Calculated properties

Within r²SCAN, CaGdCrO4 [Aem2] is found to have a formation energy of -3.14 eV/atom.
AlB2-type magnesium diboride was studied in phonons alone in PBEsol, at 300 K, where its electronic mean free path ℓ at T = 300 K equals 19.5 nm.
Na₇LiGe₂O₈ [P1] was studied in HSE, where its calculated energy band gap equals 4.78 eV.
β-SeO2 [Pmc21] was studied in G0W0 with the Bethe-Salpeter equation (from r2SCAN), where its lowest zero-momentum exciton energy E_X (G0W0/BSE) equals 5.04 eV and its calculated exciton binding energy E_b accounted for in the optical band gap equals 1.13 eV.
ThTc₂Ru₂B₄ [P4₂] (no spin) was studied in r²SCAN, where its crystal density equals 9.74 g cm⁻³, its E_coh per atom equals 6.70 eV/atom and its electronic density of states at the Fermi level N(E_F) equals 0.74 per eV per atom.
YSbBr₃Cl₃ [R3] was studied in HSE06+D3, where its calculated direct band gap equals 4.29 eV, its crystal density equals 3.74 g cm⁻³ and its ΔE vs. competing phases equals 66 meV/atom.
Within PBEsol, quasi-harmonic to first order, Y₂ZrTc [Pnma] is found to have a direction-averaged linear CTE at 300 K from PBEsol of 7.2 10⁻⁶/K, a PBEsol mean coefficient of linear thermal expansion (CLTE) between 300 and 1000 K of 7.5 10⁻⁶/K, a Grüneisen γ (PBEsol, 300 K) of 0.95 and a PBEsol thermal pressure coefficient at 300 K of 1.59 MPa/K.
Within r2SCAN+SOC, TaSbS₂ [P-6m2] (remark: doubtful) is found to have an average v_F of 8.146 10⁵ m/s.
Within r²SCAN, NaBaW₂O₆ [P4/mmm] is found to have a crystal density of 8.31 g cm⁻³, a ΔE vs. competing phases of 107 meV/atom, an E_coh per atom of 6.05 eV/atom and an electronic density of states at the Fermi level N(E_F) of 0.23 per eV per atom.
Within an optimally tuned hybrid with spin-orbit coupling, olivine-type lithium lutetium silicate is found to have a calculated energy band gap of 8.24 eV.
Within PET-OMAD-S (machine-learned potential), YCu [R-3m] is found to have a volume of 20.1 Å^3/atom.
Within DD-r2SCANH with spin-orbit coupling, Cs₂PoO₃ [P2₁/c] is found to have a calculated energy band gap of 5.73 eV.
Within r²SCAN, CuAl₂PN₄ [Pmn2₁] is found to have a formation energy of -1.00 eV/atom.
Within rev-vdW-DF2, γ-titanium monohydride [P4₂/mmc] is found to have a density of electronic states g(E) within roughly 0.2 eV on either side of the Fermi level of 0.598 states/eV per atom and an average v_F of 2.466 10⁵ m/s.
TlScTe₂ [R-3m] (temperature: 600, bands: hse06, doping: 20) was studied in Boltzmann transport in two models of scattering (r2SCAN's bands fitted to HSE06's, with spin-orbit coupling), where its two-signed Seebeck coefficient S (T = 600 K) equals -19 uV/K.
hexagonal lithium phosphide (+2% biaxial strain in the (0001) plane) was studied in GGA-PBEsol, where its strain energy per atom equals 3.691 meV/atom and its avg. in-plane stress (+ = tension) equals 2.278 GPa.
Within GGA-PBEsol, HgZnSSe [R3m] (+3% biaxial strain in the (0001) plane) is found to have a strain energy per atom of 13.00 meV/atom and an avg. in-plane stress (+ = tension) of 3.018 GPa.
AlBN₂ [Pmc2₁] was studied in PET-OMat-S (machine-learned potential), where its volume equals 8.2 Å^3/atom.
Within phonons alone in PBEsol, at 300 K, YPtP [P-6m2] is found to have an electronic mean free path ℓ at T = 300 K of 6.3 nm.
Ag2AlGaTe4 [I-4] was studied in GGA-PBEsol (remark: doubtful), where its mean high-frequency relative permittivity equals 10.87 and its isotropically averaged refractive index n(λ → ∞) equals 3.296.
Within r²SCAN, discandium carbide [R-3m] (on the lattice of Y2C) is found to have a density of electronic states g(E) within roughly 0.2 eV on either side of the Fermi level of 1.156 states/eV per atom, an average v_F of 1.959 10⁵ m/s, a free-carrier plasma energy averaged over all directions of 2.566 eV, a ħω_p,ab of 3.059 eV, an ω_p ∥ c of 1.022 eV and a ρ × λ (directional average) of 17.21 10⁻¹⁶ Ω m².
MoO(OH) [Pmn2₁] was studied in r²SCAN, where its formation energy equals -1.48 eV/atom.
1T-Lu2CCl2 [P-3m1] was studied in G0W0 with spin-orbit coupling, where its calculated energy band gap equals 1.85 eV.
Within r2SCAN+rVV10, Na₂CaAs [F-43m] is found to have a total magnetic moment per atom of 0.00 μB/atom.
Within the study of a defect (r2SCAN+rVV10, against HSE06's band edges), an arsenic atom occupying a selenium lattice site in Li₃AlSe₃ [P222₁] is found to have an energy of formation of the defect with the Fermi energy at the gap centre, in the growth limit that favours it of 1.19 eV.
Within r2SCAN+rVV10, CsCuMoSe₄ [I-4] is found to have a crystal density of 5.07 g cm⁻³, a ΔE vs. competing phases of 4 meV/atom and an E_coh per atom of 3.85 eV/atom.
Within r2SCAN+rVV10, Tl₃W₂Cl₉ [R3m] is found to have a volume of 25.1 Å^3/atom.
BaYCuTe₃ [Cmcm] was studied in DD-r2SCANH with spin-orbit coupling, where its minimum direct energy gap less the fundamental gap with the dielectric-dependent hybrid DD-r²SCANH equals 0.35 eV.
Within PBE, Au3Pd/Pd(111) at −1% strain, 300 °C, 10000 Pa is found to have a minimum exchange energy with the second layer of 0.23 eV, an E_act for O + H of 0.79 eV and a log10 t_clean (t_clean in seconds) of -3.39.
Within GGA-PBE, the (110) facet of KTlI₂ [P4/mmm] (15.3 Å film) is found to have a surface EA of 2.79 eV.
A neutral copper vacancy in 3R-copper scandium oxide (28-atom cell) was studied in GGA-PBE, where its net spin magnetization integrated over the cell equals 1.001 μ_B and its largest local magnetic moment (spin contribution) equals 0.144 μ_B.
Si: silicon with 1 C, 1 O and 2 Si added, structure 34a6ec was studied in PBEsol, where its ΔE vs. initial structure equals 0.28 eV.